[r2SCAN+rVV10] SiGe(110) with a NbAs2(001) overlayer: minimum distance across the interface d_min = 2.53 angstrom, dipole-induced potential shift at the interface = -1.01 eV
[r2SCAN+rVV10] Fm-3m Ag(100) on Cmc21 Mg2PN3(100): minimum distance across the interface d_min = 2.40 angstrom, dipole-induced potential shift at the interface = 1.44 eV
[r2SCAN+rVV10] MgF2(110) with a Ru2B3(10-10) overlayer: minimum distance across the interface d_min = 1.58 angstrom, dipole-induced potential shift at the interface = 0.79 eV
[r2SCAN+rVV10] cubic ZrO2(110) with a trigonal SiO2(10-10) overlayer: minimum distance across the interface d_min = 1.62 angstrom
[r2SCAN+rVV10] Fd-3m LaNi2(100) on P-1 Nb2Se9(001): minimum distance across the interface d_min = 2.29 angstrom, dipole-induced potential shift at the interface = -2.14 eV
[r2SCAN+rVV10] MgS(100) with a SrPd2(100) overlayer: minimum distance across the interface d_min = 2.50 angstrom, dipole-induced potential shift at the interface = 0.62 eV
[r2SCAN+rVV10] YScO3(100) with a Mo(110) overlayer: minimum distance across the interface d_min = 2.22 angstrom, dipole-induced potential shift at the interface = 1.96 eV
[r2SCAN+rVV10] Bi2Te3(0001) with a NbSe2(0001) overlayer: minimum distance across the interface d_min = 3.49 angstrom, dipole-induced potential shift at the interface = 0.501 eV
[r2SCAN+rVV10] P4/mmm CoPt(100) on Cmc21 Y3GaO6(110): minimum distance across the interface d_min = 2.09 angstrom, dipole-induced potential shift at the interface = 1.35 eV
[r2SCAN+rVV10] P21/m Pt6Si5(001) on I41/a SrAu2O4(100): minimum distance across the interface d_min = 1.62 angstrom, dipole-induced potential shift at the interface = -0.63 eV
[r2SCAN+rVV10] Fm-3m Cu(111) on P4/nmm BaZrN2(001), fit 2: minimum distance across the interface d_min = 3.19 angstrom, dipole-induced potential shift at the interface = 2.62 eV
[r2SCAN+rVV10] MgSiN2(010) with a cubic C(110) overlayer: minimum distance across the interface d_min = 1.42 angstrom